Simulation summary

Compound & Symmetry & Theory & Result \\
\hline
monoclinic PbCu$_{16}$Cd$_8$Si$_7$Te$_8$S$_{24}$ & Cm & r2SCANh & volume of the unit cell 2747 Å³; number of atoms in the cell 128 \\
half-Heusler GdPdSb & - & PET-OMat-S (machine-learned potential) & unit cell volume 294.5 Å³; number of formula units Z 4; volume per atom 24.54 Å³ \\
hexagonal Li$_2$SeO & P6$_3$mc & GGA-PBEsol & conventional cell volume (Z = 2) 107.5 Å³; volume per atom 13.44 Å³ \\
Cs3BiS3 & P213 & r2SCAN+rVV10 & cell volume V (28 atoms) 1067 Å³ \\
tetragonal Sc$_2$PdSb$_3$ & P$\bar{4}$m2 & GGA-PBEsol & cell volume 131.8 Å³; number of atoms in the cell 6 \\
BaCa2MgCd5AsP5 & P3m1 & r²SCAN & volume of the unit cell 354.0 Å³; number of formula units Z 1 \\
orthorhombic CuPtSn$_8$ & C222 & GGA-PBEsol & unit cell volume 468.2 Å³; number of atoms in the cell 20 \\
tetragonal Ga$_2$ZrO$_3$ & P4/nmm & r²SCAN & unit cell volume (12 atoms) 161.6 Å³; volume per atom 13.47 Å³ \\
orthorhombic RbCl$_3$ & P2$_1$2$_1$2$_1$ & r2SCAN+rVV10 & conventional cell volume 470.2 Å³; number of atoms in the cell 16 \\
CeRuSn & C2/m & PET-OMat-S (machine-learned potential) & volume of the unit cell (Z = 4) 275.5 Å³; volume per atom 22.96 Å³ \\
HgZnSTe & I212121 & GGA-PBEsol & unit-cell volume 419.6 Å³; number of atoms in the cell 16 \\
hexagonal LaCuSi & P6$_3$/mmc & r2SCAN+rVV10 & conventional cell volume (6 atoms) 127.7 Å³ \\
C & R-3 & GGA-PBEsol & unit cell volume (hexagonal axes, 24 atoms) 133.1 Å³; volume per atom 5.546 Å³ \\
tetragonal CaPd$_2$CuAs & P4/nmm & r²SCAN & unit cell volume 178.3 Å³; number of atoms in the cell 10 \\
hexagonal CuGe & P6/mmm & PET-OMat-S (machine-learned potential) & volume of the conventional unit cell (6 atoms) 96.67 Å³; volume per atom 16.11 Å³ \\
rhombohedral HgZnTe$_2$ & R3m & GGA-PBEsol & cell volume V (hexagonal axes) 374.3 Å³; number of formula units Z 3 \\
tetragonal Sc$_2$TaPd$_9$ & P4/mmm & r²SCAN & unit cell volume (12 atoms) 186.0 Å³ \\
orthorhombic WSnS$_2$Te$_2$ & Imm2 & PET-OMat-S (machine-learned potential) & unit cell volume (24 atoms) 716.2 Å³ \\
rhombohedral ordered Cd$_{0.25}$Mg$_{0.75}$S$_{0.25}$Te$_{0.75}$ & R3m & r²SCAN & unit cell volume (hexagonal axes, 24 atoms) 746.2 Å³; volume per atom 31.09 Å³ \\
CdSnTeO6 & P312 & DFT-LDA & volume of the conventional unit cell (9 atoms) 110.9 Å³ \\
tetragonal AgTlTe & P4/nmm & PET-OMat-S (machine-learned potential) & unit cell volume (6 atoms) 182.0 Å³ \\
L12 Fe$_3$Pt & - & optB88-vdW & conventional cell volume 51.96 Å³; number of atoms in the cell 4 \\
Ba4CuO5 & P21/m & r²SCAN & cell volume 424.4 Å³; number of atoms in the cell 20 \\
monoclinic Mg$_2$PbHg$_3$Se$_3$Te$_3$ & Cm & r²SCAN & unit cell volume 778.3 Å³; number of atoms in the cell 24 \\